Calculated properties

Calculations on Bi5In2O12 (C2/m) with DFT (r2SCAN) yield a states at Fermi level with spin-orbit coupling of 0.21 per eV per atom.
With SG4, we obtain for Ga2AlN2As (P3m1) (at 4 GPa) a volume of 13.7 Å³ per atom.
Calculations on orthorhombic HfSe₃Sr (Amm2) with TASK yield a median energy of the optical transitions of 4.552 eV.
With DFT (r2SCAN), we obtain for PdCu2Ga8 (C2/m) a states at the Fermi level of 0.33 per eV per atom.
Calculations on triclinic F₁₂MnTa₂ (P1̄) with r²SCAN+U+rVV10 yield a bulk modulus of 22 GPa.
Calculations on a neutral O vacancy in WSi2O6 (C2/c) (site 8f at 0.14 0.25 0.21, O-rich) with r²SCAN+U yield a formation energy of 5.42 eV.
Calculations on Sr2Al2SiO7 (P21) with DFT (r2SCAN) yield a strongest Raman line of 590 cm-1, a strongest Raman line percent of area of 21, a strongest Raman line efficiency of 14 ×10⁻⁹ per cm per sr, a total Raman efficiency of 67 ×10⁻⁹ per cm per sr and a mean electronic permittivity of 2.79.
Calculations on tetragonal HfMg₂Zr₂ (I4/mmm) with DFT (r2SCAN) yield a volume of 22.7 Å³ per atom.
Calculations on Cr2Mn4Al3C3 (C2/c) with DFT (r2SCAN) yield a largest spin moment within a sphere of 2.67 μB, a mean spin splitting in the top 1 eV of filled states of 0.042 eV, a mean spin splitting in the bottom 1 eV of empty states of 0.038 eV, a largest spin polarisation of a current of 10 % and a best other order less best altermagnet of 6.7 meV per magnetic atom.
With PBEsol+DMFT at 600 K with a fixed double counting, we obtain for orthorhombic CoP₃Si₂ (Imm2) (double counting: fixed, bands: pbesol, kelvin: 600) a magnetic ions' share of the states at the poorer edge of the gap by DMFT, taken as 0 if there is no gap or a wide band sets it of 0.00 %.
With PBEsol+DMFT at 600 K, we obtain for cubic N₃OTi₃ (I4̄3m) a magnetic ions' share of the states at the poorer edge of the gap by DMFT, taken as 0 if there is no gap or a wide band sets it of 0.00 %.
With DFT (r2SCAN), we obtain for rhombohedral Ru₄SiV₃ (R3̄m) a plasma frequency of 2.88 eV, a rms Fermi velocity of 2.47 ×10⁵ m/s, a resistivity times mean free path of 16.0 ×10⁻¹⁶ Ω m², a lowest plasma frequency of 1.93 eV, a highest plasma frequency of 3.25 eV and a resistivity times mean free path along best axis of 12.9 ×10⁻¹⁶ Ω m².